With RPBE, we obtain for thulium orthoferrite (TmFeO3) (#62) a cell volume of 229.8 Å³ and a number of atoms in the cell of 20.
Calculations on the Ta-Mo compound TaMo6 (#166) with r2SCAN+D3(BJ) yield a unit cell volume (hexagonal axes, Z = 3) of 330.0 Å³.
With PBEsol, we obtain for the Co-Cu-Al compound CoCuAl4 (#123) a unit cell volume of 91.51 Å³ and a number of formula units Z of 1.
With r2SCAN, we obtain for NbMoC2 (niobium molybdenum carbide) (#166) a unit cell volume (hexagonal axes, 24 atoms) of 257.0 Å³.